formula & space group & theory & maximum refractive index over all polarization directions at a wavelength of 1310 nm \\
\hline
tetragonal Cu2BeSiTe4 & I-42m & r2SCAN with the gap of HSE06, with independent particles & 3.31 \\